## Y<sub>4</sub>Ni<sub>3</sub>FeO<sub>12</sub> (space group P-1)
r²SCAN+U results
calculated whole band gap of the insulating spin: 2.62 eV

## SrCrNiAs<sub>2</sub> (space group I-4m2)
r²SCAN results
calculated whole band gap of the insulating spin: 0.56 eV

## CoCrGeO<sub>6</sub> (space group P4<sub>2</sub>nm)
r²SCAN+U results
calculated whole band gap of the insulating spin: 2.12 eV

## Ag<sub>3</sub>RhF<sub>7</sub> (space group Cm)
r²SCAN results
calculated whole band gap of the insulating spin: 1.91 eV